First-principles data

At the MACE-MPA-0 (machine-learned potential) level, Bi2 O6 Zn1 in No. 136 shows a unit-cell volume (Z = 2) of 243.1 Å³. According to DFT (LDA), Ba1 O3 Pd1 in No. 12 has a unit-cell volume of 285.7 Å³ and a number of atoms in the cell of 20.